DFT results

crystal, symmetry, case, functional, remark, result, experiment
L12 NbRh3, -, -, MS2, -, unit-cell parameter a 3.853 angstrom, a = 3.865 Å (L1_2)
orthorhombic Fe2Co4SiGe3, Pmm2, -, OFR2, -, electronic DOS in a window of about ±0.4 eV centered on the Fermi energy 0.746 states/eV per atom; spin polarization around the Fermi energy -22.21 %; largest on-site spin moment 2.315 μ_B, -
monoclinic Cs4CrSeS3, Cm, -, HSE06, -, mean atomic volume 38.6 Å³/atom, -
triclinic LaAg2ZnF8, P-1, -, r²SCAN, -, resistivity–mean free path product along the worst axis 319 ×10⁻¹⁶ Ω m²; charge-current spin polarization P_j -100 %, -
AgCuCdSiSe4, I-4, holes, r2SCAN + SOC, "The undoped crystal's own electrons and holes change the coefficient by 10 μV/K or more up to 10¹⁸ per cm³ at 600 K and up to 10¹⁹ at 900 K, and the second set's often at heavier doping and lower temperature too. Those values, of which some even have their sign reversed, hang on the gap, and on giving electrons and holes the same relaxation time. r2SCAN usually makes a gap too narrow. HSE06 gives these bands a gap of 1.32 eV", maximum power factor divided by relaxation time at room temperature with a Seebeck coefficient magnitude of at least 100 μV/K 20 ×10¹⁰ W/(m K² s), -
tetragonal Y3Cu2Ga, P4/mmm, -, r²SCAN, -, Ga NQCC (absolute value) 15.6 MHz; highest NQR transition frequency for Ga 7.82 MHz, -
KGaSn2F8, P-1, -, r2SCAN + SOC, -, valence-band spin-splitting energy 0.00 meV; coefficient α of the SOC-induced valence-band spin splitting 0.00 eV Å; spin-orbit-induced spin splitting in the conduction band 0.00 meV; spin-splitting strength α in the conduction band 0.00 eV Å, -
tetragonal tantalum nitride (TaN), I41md, -, HSE06 + SOC, -, electrical conductivity per relaxation time σ/τ of the undoped material at 600 K 0.0053 ×10¹⁸ per Ω m s; electrical conductivity per relaxation time σ/τ of the undoped material at 900 K 0.11 ×10¹⁸ per Ω m s, -